Computed values

monoclinic MgTi4N5 (C2/m, monoclinic), double counting: following, bands: r2scan, kelvin: 600, wavelength: 633 / r²SCAN+DMFT at 600 K with no U on the anions, paramagnetic, from the conductivity under 0.5 eV / DMFT plasma energy from the partial conductivity sum rule with a cutoff of 0.5 eV 4.92 eV